crystal & space group & case & theory & remark & result \\
\hline
Na$_{3}$Ca$_{2}$BiO$_{6}$ & Fddd, No. 70 & - & r²SCAN & - & highest lattice vibrational frequency 561 1/cm; maximum longitudinal phonon frequency at the Gamma point 561 1/cm; phonon band centre 289 1/cm; Debye temperature θ$_{D}$ from the average phonon frequency 554 K; width of the largest phonon bandgap 15 1/cm; vibrational energy at 0 K 53.7 meV/atom \\
Al$_{17}$P$_{18}$H$_{3}$ & Cm, No. 8 & (010) surface & r²SCAN & - & specific surface energy 0.9 J/m^2 \\
Ba$_{2}$Bi$_{3}$ & Immm, No. 71 & (001) in-plane biaxial strain of -2% & MACE-MPA-0 (machine-learned potential) & - & lowest optical-branch frequency at the BZ center (negative for an imaginary mode) 36.91 1/cm \\
hexagonal Mg(10$\bar{1}$1)/cubic RuAl(110) interface & - & - & r2SCAN+rVV10 & - & ideal work of separation (W$_{sep}$) 2.76 J/m^2; shortest nearest-neighbor distance across the interface 2.59 Å; Φ(Mg) − Φ(RuAl) -0.988 eV \\
BaLaTi$_{2}$O$_{6}$ & P4/mmm, No. 123 & neutral O monovacancy (V$_{O}$) (site 2 of 3), 30-atom cell, chemical potentials of the pure elements & HSE06 & doubtful: it includes the strain energy of another functional's geometry & formation energy 5.7 eV \\
Y$_{4}$NiIn & F$\bar{4}$3m, No. 216 & - & r²SCAN & - & reflectance dip wavelength 660 nm; R$_{min}$ at the reflectivity dip 50 % \\
Ca$_{3}$Rh$_{2}$Ge$_{3}$O$_{12}$ & Ia$\bar{3}$d, No. 230 & - & r²SCAN & - & shortest Ge–O distance 1.77 Å; shortest Rh–O distance 2.05 Å; shortest Ca–O distance 2.39 Å \\
Pd$_{10}$CdGaAs$_{2}$ & Pmmm, No. 47 & (100) in-plane biaxial strain of +1% & PET-OMAD-S (machine-learned potential) & - & V/N 16 Å^3/atom \\
CsMnCl3·2H2O & Pcca & - & r2SCAN+U & without LO-TO splitting & maximum zone-center phonon frequency (no LO-TO splitting) 3554 1/cm \\
Sn0.929Zr0.071O2 & P42/mnm & random alloy & r²SCAN & - & mean separation between nearest-neighbor tin and oxygen atoms 2.07 Å; mean separation between nearest-neighbor zirconium and oxygen atoms 2.10 Å \\
LaYCu2S4 & P-3m1 & +1.5% biaxial strain in the (11-20) plane & HSE06 & - & calculated energy band gap 2.9 eV \\
Ba6SrMg5 & Immm & - & r²SCAN & - & orbital-resolved DOS at E$_{F}$ for Ba 5d (eV⁻¹ per Ba atom) 1.21; orbital-resolved DOS at E$_{F}$ for Sr 4d (eV⁻¹ per Sr atom) 1.07 \\
B19 MoIr & Pmma & -2% biaxial strain in the (001) plane & PBEsol & - & lowest optical-branch frequency at the BZ center (negative for an imaginary mode) 119.8 1/cm \\
PmCu & Cmcm, No. 63 & - & r²SCAN & 4f levels left out & calculated energy band gap 0.0 eV \\
K2Zr(IO3)6 & R-3 & - & HSE06 & - & optical dielectric constant 3.59; RI 1.90; linear birefringence 0.012; normal-incidence reflectivity from ε$_{∞}$ 0.096; optical polarizability 48.1 Å³ per formula unit \\
Ca$_{3}$MoN$_{4}$ & Pmn2$_{1}$, No. 31 & - & r²SCAN & - & bulk modulus −V(∂P/∂V) 81.8 GPa \\
RbZn2(BO3)Cl2 & R32 & at 300 K & r²SCAN & - & volumetric heat capacity at constant volume 1.48 MJ/(m³ K) \\
Ge4Sb2Te7 & R-3m & - & r2SCAN+D4 & - & modulus of rigidity 27 GPa; E-modulus 66 GPa \\
RhTaO4 & I41md & - & HSE06 & - & calculated E$_{g}$^dir 2.75 eV \\
Ba3Cu4Sb4 & C2/m & - & r2SCAN+rVV10 & - & 46 component of the elastic stiffness tensor in Voigt notation -0.2 GPa \\
IrN$_{2}$ & P2$_{1}$/c, No. 14 & hole carriers & HSE06 + SOC & - & S at carrier concentration 1e+18 cm⁻³ and T = 900 K 646 μV/K; S at carrier concentration 1e+19 cm⁻³ and T = 900 K 529 μV/K; S at carrier concentration 1e+20 cm⁻³ and T = 900 K 336 μV/K; S at carrier concentration 1e+21 cm⁻³ and T = 900 K 160 μV/K \\
monoclinic B$_{4}$C(010) on an orthorhombic SiSe$_{2}$(100) substrate & - & - & r2SCAN+rVV10 with HSE06 band edges & - & band offset VBM(B$_{4}$C) − VBM(SiSe$_{2}$) 0.51 eV; band offset CBM(B$_{4}$C) − CBM(SiSe$_{2}$) 1.64 eV \\
Fe$_{6}$Co$_{5}$Ni & Immm, No. 71 & - & MACE-MPA-0 (machine-learned potential) & - & Hill shear modulus 96.05 GPa; Hill Young's modulus E$_{H}$ 248.6 GPa; Poisson's ratio from the Hill-averaged bulk and shear moduli 0.294; polycrystalline P-wave velocity 6.353 km s⁻¹; polycrystalline transverse sound velocity 3.430 km s⁻¹; elastic Debye temperature θ$_{D}$ 502.5 K \\
Sc$_{2}$ZnIn$_{3}$ & Fmmm, No. 69 & - & r²SCAN & - & orbital-resolved DOS at E$_{F}$ for Sc 3d (eV⁻¹ per Sc atom) 0.90; orbital-resolved DOS at E$_{F}$ for Zn 3d (eV⁻¹ per Zn atom) 0.011; orbital-resolved DOS at E$_{F}$ for In 5s (eV⁻¹ per In atom) 0.023; orbital-resolved DOS at E$_{F}$ for In 5p (eV⁻¹ per In atom) 0.21 \\
Ac$_{2}$P$_{3}$N$_{7}$ & C2/c, No. 15 & - & r²SCAN & - & mean Bader charge on actinium atoms 2.21 e; mean Bader charge on phosphorus atoms 3.54 e; mean Bader charge on nitrogen atoms -2.15 e \\
bulk 2H-WSe$_{2}$ & - & diffusion of interstitial Mo, +1 charge state, unpaired electrons: 5 & r²SCAN & - & 2D migration barrier in the (0 0 1) plane 0.69 eV \\
Sr2LaF8 & Immm & - & r2SCAN + SOC & - & MCA constant 0.016 MJ/m³; E$_{MAE}$ 0.0076 meV per magnetic atom; spin contribution to the magnetization 0.08 T \\
Ag$_{3}$Au$_{4}$Sn$_{2}$ & P$\bar{1}$, No. 2 & - & r²SCAN & - & EFG V$_{zz}$ (Sn) 3.60 ×10²¹ V/m²; quadrupole asymmetry parameter for tin 0.22 \\
KYHP$_{3}$O$_{10}$ & P$\bar{1}$, No. 2 & hole carriers & HSE06 + SOC & The holes are so heavy that they may hop rather than move in bands, which the calculation assumes & largest ratio of power factor to scattering time at 300 K 4.7 ×10¹⁰ W/(m K² s); largest ratio of power factor to scattering time at 600 K 4.9 ×10¹⁰ W/(m K² s); largest ratio of power factor to scattering time at 900 K 4.6 ×10¹⁰ W/(m K² s) \\
Nb3Rh2Pd & P4/mmm & - & r²SCAN & - & shortest Nb–Rh distance 2.76 Å; nearest-neighbour spacing d(Pd–Pd) 2.83 Å \\
YRhSb & P$\bar{6}$2m, No. 189 & - & r²SCAN & - & imaginary dielectric function ε$_{2}$ (interband only) at 0.5 eV 4.8; imaginary dielectric function ε$_{2}$ (interband only) at 0.75 eV 32; imaginary dielectric function ε$_{2}$ (interband only) at 1 eV 18; imaginary dielectric function ε$_{2}$ (interband only) at 1.25 eV 16; imaginary dielectric function ε$_{2}$ (interband only) at 1.5 eV 21; imaginary dielectric function ε$_{2}$ (interband only) at 2 eV 15 \\
Sr$_{4}$CaTe$_{5}$ & I4/mmm, No. 139 & temp. 300 K & r2SCAN+rVV10 & - & median mean free path of heat carriers 29 nm; κ-weighted median phonon speed 1.8 km s⁻¹; median lifetime of heat-carrying phonons 14 ps \\